Within r2SCAN0, PtSiS [Pca2_1, no. 29] (5 GPa) is found to have a calculated band gap of 2.8 eV. Within r2SCAN+U, the (10-12) surface plane of VMg2O3 [P-3m1, no. 164] (VMg2O3-terminated, with VMg2O3 beneath, from the bulk band edges) is found to have a surface ionisation energy of 2.2 eV. Ni4Ti4Ge7 [I4/mmm, no. 139] was studied in DFT (r2SCAN), where its per-atom electron population of the occupied Ge(4p) states equals 3.0 and its centre of gravity of the occupied Ge 4p states with respect to the Fermi energy equals -4.07 eV. A slab cut parallel to the (010) plane of ZnNi2Sc2 (thickness t ≈ 8 Å (ordered-cell indices)) was studied in optPBE-vdW, where its average DOS within approximately ±0.2 eV of the Fermi level equals 0.961 states/eV per atom. Within DFT (r2SCAN), MgTaNi2 [P4/mmm] is found to have a Ta-site V_zz of -0.71 ×10²¹ V/m², a η of the EFG at Ta of 0.00, a magnitude of the Ta quadrupole coupling constant of 54.4 MHz, a highest nuclear quadrupole resonance frequency of tantalum of 11.7 MHz, a Ni-site V_zz of -0.60 ×10²¹ V/m² and a η of the EFG at Ni of 0.00. CdK4O3 [Cc, no. 9] was studied in DFT (r2SCAN), where its r²SCAN energy gap without spin-orbit interaction equals 1.51 eV. Within r2SCAN + SOC, tetragonal Ru2Ge3 (remark: The undoped crystal's own electrons and holes change the coefficient by 10 μV/K or more up to 10¹⁸ per cm³ at 600 K and up to 10¹⁹ at 900 K, and the second set's often at heavier doping and lower temperature too. Those values hang on the gap, and on giving electrons and holes the same relaxation time. HSE06 gives these bands a gap of 0.78 eV) is found to have an intrinsic S at room temperature of 597 μV K⁻¹, an intrinsic S at 600 K of 302 μV K⁻¹ and an intrinsic S at 900 K of 201 μV K⁻¹. The (110) surface plane of Ti3P [Pnma, no. 62] was studied in DFT-PBEsol, where its WF equals 4.0 eV. VZr11O24 [Pmm2, no. 25] was studied in r2SCAN+U, where its net magnetization equals 0.0 μB per atom. Within DFT-PBEsol, BaSiF6 [R-3m, no. 166] (uniaxial strain ε = +3% along [0001]) (remark: without LO-TO splitting) is found to have a highest phonon wavenumber at q = 0 (without LO–TO splitting) of 694 cm-1. Within vdW-DF2, Ge4RuP4 [P1] (remark: doubtful: it includes the strain energy of another functional's geometry) is found to have a ΔE_f of 0.0 eV/atom. HfScY2As4 [P2/m, no. 10] was studied in DFT (r2SCAN), where its interband imaginary permittivity ε″ at 0.5 eV equals 2.3, its interband imaginary permittivity ε″ at 0.75 eV equals 2.0, its interband imaginary permittivity ε″ at 1 eV equals 3.8, its interband imaginary permittivity ε″ at 1.25 eV equals 6.1, its interband imaginary permittivity ε″ at 1.5 eV equals 6.9 and its interband imaginary permittivity ε″ at 2 eV equals 8.8. Ta4CSe5 [C2/m, no. 12] was studied in DFT (r2SCAN), where its plasma frequency equals 2.60 eV, its Fermi velocity v_F (rms) equals 4.96 ×10⁵ m/s, its ρλ equals 38.8 ×10⁻¹⁶ Ω m², its minimum plasma frequency equals 1.15 eV, its largest principal plasma frequency equals 4.08 eV and its ρλ product along the best axis equals 17.5 ×10⁻¹⁶ Ω m². Pb6Te4O12Br4 [C2/m, no. 12] was studied in DFT (r2SCAN), where its distance between the nearest tellurium and oxygen atoms equals 1.87 Å, its distance between the nearest lead and oxygen atoms equals 2.41 Å and its distance between the nearest lead and bromine atoms equals 3.35 Å. Sr3Ag7Ge4 [C2/m] was studied in DFT (r2SCAN), where its plasma frequency equals 3.13 eV, its Fermi velocity v_F (rms) equals 4.84 ×10⁵ m/s, its ρλ equals 25.2 ×10⁻¹⁶ Ω m², its minimum plasma frequency equals 2.30 eV, its largest principal plasma frequency equals 4.21 eV and its ρλ product along the best axis equals 14.1 ×10⁻¹⁶ Ω m². Within HSE06 + SOC, Ca3SiO [Imma] is found to have an intrinsic S at room temperature of -58 μV K⁻¹, an intrinsic S at 600 K of 35 μV K⁻¹ and an intrinsic S at 900 K of 52 μV K⁻¹.